First-principles data

| formula | space group | theory | real permittivity ε′ at 633 nm | Im(ε) at 633 nm |
|---|---|---|---|---|
| Pd8AuSb2 | C2/m | r2SCAN meta-GGA | -5.8 | 17 |
| rhombohedral ordered CuTe0.5S0.5 | R3m | r2SCAN meta-GGA | -5.8 | 2.6 |
| hexagonal IrMgCa | P-62m | r2SCAN meta-GGA | -4.6 | 15 |
| FeRhPtZn | F-43m | r2SCAN meta-GGA | 5.4 | 24 |
| trigonal Pt2V4CN | P-3m1 | r2SCAN meta-GGA | -6.1 | 40 |
| rhombohedral Bi3CaO6 | R-3 | r2SCAN meta-GGA | 4.4 | 1.1 |
| Ti2CTe | P63/mmc | r2SCAN meta-GGA | 3.0 | 13 |
| orthorhombic PtTe2 | Pnma | r²SCAN+rVV10 | -1.6 | 26 |
| monoclinic ZnHf2Si | P21/m | r2SCAN meta-GGA | 5.0 | 16 |
| tetragonal AlCuPt2Y | I-4m2 | r2SCAN meta-GGA | -7.6 | 13 |
| orthorhombic Al3Y2 | Cmce | r2SCAN meta-GGA | -2.3 | 18 |
| cubic GaY | Pm-3m | r2SCAN meta-GGA | -3.1 | 31 |
| tetragonal Zn4Rh3Ni | P4/mmm | r2SCAN meta-GGA | -3.8 | 15 |
| orthorhombic CuRh2Ba2 | Immm | r2SCAN meta-GGA | 2.9 | 17 |
| orthorhombic AgPd3Mg2 | Cmmm | r2SCAN meta-GGA | -7.5 | 14 |
| NiIrSn2 | Pmma | r2SCAN meta-GGA | -6.2 | 14 |
| tetragonal AgSmAs2 | P4/nmm | r2SCAN meta-GGA | 4.4 | 13 |
| orthorhombic GaY2Si3 | Imm2 | r2SCAN meta-GGA | -2.2 | 21 |
| La3Rh4Zn7 | C2/m | r2SCAN meta-GGA | -2.8 | 20 |
| Nb7Ga3 | C2/m | r2SCAN meta-GGA | 0.09 | 29 |
| hexagonal FeScP | P-62m | r2SCAN meta-GGA | 7.3 | 18 |
| PtCu3 | I4/mmm | r2SCAN meta-GGA | -12 | 19 |
| monoclinic IrLa6P2S3 | C2/m | r²SCAN+rVV10 | 6.9 | 2.1 |
| InHfS2 | P3m1 | r²SCAN+rVV10 | 1.7 | 2.5 |
| monoclinic TaTeSe | P21/m | r²SCAN+rVV10 | 1.9 | 5.0 |
| C15 Pt2Ce | - | r2SCAN meta-GGA | -3.5 | 24 |
| monoclinic Pt2Y3Ca2 | C2/m | r2SCAN meta-GGA | -5.9 | 15 |
| tetragonal Ca4As2N | I4/mmm | r2SCAN meta-GGA | 2.9 | 0.28 |
| Nb5Ru6Zn | Cmmm | r2SCAN meta-GGA | 14 | 31 |
| orthorhombic Cu2LiO3 | Pmmn | r2SCAN meta-GGA | 5.8 | 8.5 |
| EuMn7O12 | Im-3 | r²SCAN+U | 1.8 | 2.3 |
| tetragonal PdMg2Sc2 | I4/mmm | r2SCAN meta-GGA | -8.7 | 15 |